Computed values

* BaAg2SiS4 (space group I-42m, no. 121): a fit to the RPA's screening (on r²SCAN's bands) inverse range of the screening 1.29 Å⁻¹